Simulation summary

crystal  space group  system  method  remark  result  observed
Cu1 Ga3 Sc2  I-42d  -  r²SCAN  -  density 5.41 g/cm³; energy above competing phases 107 meV/atom; states at Fermi level 0.09 per eV per atom  -
F8 Fe2 Ni1  Immm  -  GGA-PBE  -  net magnetic moment 0.00 μB per atom  -
Li1 N2 V1  Pna21  -  HSE06  -  formation energy -0.91 eV per atom  -
Bi3 S2 Te1  P-3m1  -  r²SCAN+rVV10  -  plasmonic quality −ε1/ε2 at 633 nm 0.00; reflectance at 633 nm 48 %  -
Al2 Co1  P-3m1  -  PET-OMat-S (machine-learned potential)  -  lowest optical phonon at the zone centre (negative if imaginary) 162.8 cm⁻¹  -
Cd1 Cl2 Li2 O1  Cmc21  -  r²SCAN  -  volume 18.4 Å³ per atom  -
Ca3 O9 U2  C2/c  -  r²SCAN+rVV10  -  net magnetic moment 0.00 μB per atom  -
N6 O3 U7 Yb2  I4/mmm  -  r²SCAN  -  density 13.71 g/cm³; energy above competing phases 43 meV/atom; cohesive energy 6.40 eV/atom; states at Fermi level 0.73 per eV per atom  -
Cl4 Nb1 O2 Ta1  Cm  -  r²SCAN, of the electrons alone  -  birefringence 0.543; refractive index 2.219  -
Ba2Sc2O5  I4122  -  r²SCAN  -  bulk modulus 113 GPa  -
LaBiO2I2  P4mm  sheet, 2 layers  r²SCAN+rVV10  -  cleavage energy 0.30 J/m²  -
WZ indium(III) phosphide  -  -  GGA-PBEsol  -  lowest optical phonon at the zone centre (negative if imaginary) 52.03 cm⁻¹; mean lattice thermal conductivity at 300 K 57.65 W/(m K); lattice thermal conductivity across the c axis at 300 K 58.46 W/(m K); lattice thermal conductivity along the c axis at 300 K 56.02 W/(m K); mean lattice thermal conductivity at 300 K with a single isotope of each element 58.10 W/(m K)  InP (F-43m): thermal conductivity = 67 W/(m K) (298 K); InP (phase not stated): thermal conductivity = 0.68 W/(cm K), or 68 W/(m K) (substrate, typical value); InP (zincblende, F-43m): thermal conductivity = 0.7 W/(cm K) (300 K)
MoP2O7  Pa-3  -  r²SCAN+U  the magnetic order is undecided  largest atomic moment 1.14 μB  -
MgGe2F6  C2/c  -  GGA-PBE  -  net magnetic moment 0.00 μB per atom  -
Br11 Cs7 Mn2  C2/m  -  r²SCAN+rVV10  -  volume 36.2 Å³ per atom  -
Ir1 Lu5 Tl2  I4/mcm  -  r²SCAN  the magnetic order is undecided  largest atomic moment 0.09 μB; magnetisation 0.07 T; size of the spin polarisation at Fermi level 5 %; lead of parallel spins over the best other order 2.2 meV per magnetic atom  -
NbO  Pm-3m  -  PET-OMAD-S (machine-learned potential)  -  longitudinal speed of sound in a polycrystal 7.307 km/s; transverse speed of sound in a polycrystal 3.993 km/s; elastic Debye temperature 574.5 K  Debye temperature = 657 K (ordered defect NaCl, calorimetric, extrapolated to 0 K)
WSSe  P-3m1  sheet, 2 layers  PET-OMAD-S+D3(BJ) (machine-learned potential)  -  cleavage energy 0.94 J/m²  -
uncomplexed tantalum point defect in HfO2 with μ(O) at −1 eV relative to its reference  -  -  VASP (PBEsol, Makov-Payne)  Fermi level 2 eV below the conduction edge  formation energy 0.453 eV  -
Mo1 N4 Nb3  P-6m2  -  GGA-PBEsol  -  formation energy -1.06 eV per atom  -
W2SSe3  Pmn21  -2.25% biaxial strain in the (001) plane  PBE+D3(BJ)  -  lowest optical phonon at the zone centre (negative if imaginary) 27.88 cm⁻¹  -
hafnium silicon telluride  P4/nmm  -  r²SCAN  -  formation energy -0.79 eV per atom  -
Ga1 Sn1 Ti6  P-6m2  -  GGA-PBE  -  formation energy -0.30 eV per atom  -
Co1 F4 Pd1  P21/c  -  r²SCAN+U  -  volume 12.8 Å³ per atom  -